DFT results

Ni3SeO5 (space group R3) was studied in optB88-vdW (remark: another spin order may be lower), where its net moment per formula unit equals 1.63 μB. Cs8Cu16PtV7Se32 (space group P1) was studied in r2SCAN+rVV10 (remark: the magnetic order is undecided), where its net moment per formula unit equals 1.00 μB.